Simulation summary

We ran r²SCAN on rhombohedral TiVO3 [R3c] and found that its magnetic moment is 0.00 μB/formula unit.
When orthorhombic Y12Ni5Al [Immm] is calculated with r²SCAN, the magnetic moment is 0.00 μB/formula unit.
When CPO2NF2 [I-4] is calculated with r2SCAN+D4, the magnetic moment is 0.00 μB/formula unit.
We ran r2SCAN+rVV10 on monoclinic Ba2H2B2O5(OH)2 [C2] and found that its magnetic moment is 0.00 μB/formula unit.
We ran r²SCAN on AgCu8B8C31N32 [Cm] (remark: the magnetic order is undecided) and found that its magnetic moment is 1.00 μB/formula unit.
We ran r²SCAN on tetragonal SrMn3O4 [I-42m] and found that its magnetic moment is 0.00 μB/formula unit.
We ran r²SCAN on tetragonal FeAlGe [I4mm] and found that its magnetic moment is 0.00 μB/formula unit.
When monoclinic TaSiO4 [P2_1] is calculated with r²SCAN, the magnetic moment is 0.00 μB/formula unit.
When Sr2MnGe2OS6 [P-421m] is calculated with r²SCAN, the magnetic moment is 0.00 μB/formula unit.
When trigonal Fe6Co5Ni [P-3m1] is calculated with r²SCAN (remark: another spin order may be lower), the magnetic moment is 28.06 μB/formula unit.
We ran r²SCAN on Ti2Cr2CN3 [Cmm2] and found that its magnetic moment is 0.00 μB/formula unit.
When cubic GaCl [Fm-3m] is calculated with vdW-DF3-opt2, the magnetic moment is 0.00 μB/formula unit.